hexagonal CrBeCe3S7 (P6_3, no. 173); r²SCAN+U and PBEsol+U (remark: signs depend on the cell's orientation); piezoelectric constant e14 -0.09 C/m2; piezoelectric constant e15 0.17 C/m2; piezoelectric constant e31 -0.05 C/m2; piezoelectric constant e33 -1.21 C/m2
rhombohedral rubidium bromate (R3m, no. 160); r²SCAN (remark: signs depend on the cell's orientation); piezoelectric constant e15 -0.30 C/m2; piezoelectric constant e22 0.09 C/m2; piezoelectric constant e31 -0.19 C/m2; piezoelectric constant e33 -0.60 C/m2